DFT results

V3C2N [Immm, orthorhombic]
functional: GFN1-xTB (tight binding)
volume of the unit cell: 103.7 Å³
number of atoms in the cell: 12

Al2MoNb [P4mm, tetragonal]
functional: r2SCAN+SOC
unit-cell volume: 64.92 Å³
number of formula units Z: 1

TiNbTe [P4/nmm]
functional: r2SCAN+D3(BJ)
conventional cell volume: 125.8 Å³
number of formula units Z: 2

TiCu3O4 [P2/m, monoclinic]
functional: r2SCAN+U
volume of the conventional unit cell: 92.16 Å³
number of atoms in the cell: 8
volume per atom: 11.52 Å³

RbGeCl3 [Amm2, orthorhombic]
functional: r2SCAN
cell volume V: 584.0 Å³
number of formula units Z: 4

Rb6OBr4 [R-3c, rhombohedral]
functional: r2SCAN+rVV10
unit cell volume (hexagonal axes, Z = 6): 2360 Å³

Mg2Cu3SbO6 [C2/m, monoclinic]
functional: r2SCAN
unit-cell volume: 283.7 Å³
number of formula units Z: 2
volume per atom: 11.82 Å³

SnNi2Zr [P63/mmc, hexagonal]
functional: PBEsol
unit cell volume (Z = 2): 124.5 Å³

full-Heusler Co2TiSi
functional: MACE-MPA-0 (machine-learned potential)
volume of the unit cell: 185.8 Å³
number of atoms in the cell: 16
volume per atom: 11.61 Å³

2H-AlCuO2
functional: optB88-vdW
volume of the conventional unit cell (Z = 2): 81.27 Å³

AlGe [Cm, monoclinic]
functional: optB86b-vdW
volume of the unit cell (Z = 4): 170.8 Å³

InGdBa2Se5 [Cmc21, orthorhombic]
functional: r2SCAN
conventional cell volume (36 atoms): 1111 Å³
volume per atom: 30.87 Å³

InNaRb2Br4 [P2/m, monoclinic]
functional: PET-OMat-S (machine-learned potential)
volume of the unit cell: 303.1 Å³
number of atoms in the cell: 8

NbTa3In4O16 [C2, monoclinic]
functional: MACE-MPA-0 (machine-learned potential)
unit-cell volume (48 atoms): 602.6 Å³

ZrPb2GeN4 [Cm, monoclinic]
functional: PET-MAD-S 1.6 (machine-learned potential)
conventional cell volume (16 atoms): 263.6 Å³

SiC [P-6m2, hexagonal]
functional: LDA
cell volume (Z = 2): 52.80 Å³

Au2AgN [P4/mmm, tetragonal]
functional: LDA
cell volume V (Z = 1): 73.46 Å³

Nb4VMo3Cr16 [P-43m]
functional: PET-OMat-S (machine-learned potential)
volume of the conventional unit cell (Z = 1): 323.5 Å³

Ge4SnS3Se2 [Imm2, orthorhombic]
functional: HSE06
volume of the unit cell: 455.8 Å³
number of atoms in the cell: 20

Al2STe2 [Imm2, orthorhombic]
functional: HISS
cell volume: 292.9 Å³
number of atoms in the cell: 10

Pd2AlGe [P21/c]
functional: PET-MAD-S 1.6 (machine-learned potential)
unit cell volume (16 atoms): 252.0 Å³

BaCaTi2O6 [Pmm2]
functional: PBEsol
cell volume: 122.2 Å³
number of formula units Z: 1

Al3NiPtRu [P4mm, tetragonal]
functional: r2SCAN-L
unit cell volume: 79.49 Å³
number of atoms in the cell: 6

Al2CuNdLa2O9 [P2/c, monoclinic]
functional: r2SCAN
unit cell volume: 660.6 Å³
number of formula units Z: 4

MnKHO [Cmce, orthorhombic]
functional: r2SCAN+rVV10
cell volume (Z = 8): 495.0 Å³

SnTiSrBaO6 [I-4, tetragonal]
functional: revPBE
unit cell volume (20 atoms): 276.4 Å³

B3Sb2As [Imm2]
functional: PET-OMat-S+D3(BJ) (machine-learned potential)
unit-cell volume (Z = 2): 196.1 Å³

In3Cu3NbTa [P4mm, tetragonal]
functional: r2SCAN
unit cell volume (Z = 1): 136.9 Å³
volume per atom: 17.11 Å³

Hf3Li4S8 [R-3m, rhombohedral]
functional: r2SCAN
conventional cell volume (hexagonal axes, 45 atoms): 903.6 Å³

ThNF [Pnma, orthorhombic]
functional: optB86b-vdW
unit cell volume: 185.3 Å³
number of atoms in the cell: 12

CuPd8Y3 [R3m, rhombohedral]
functional: r2SCAN
unit cell volume (hexagonal axes, 36 atoms): 647.6 Å³
volume per atom: 17.99 Å³

InDy3Se6 [Pnnm, orthorhombic]
functional: r2SCAN
cell volume (40 atoms): 970.4 Å³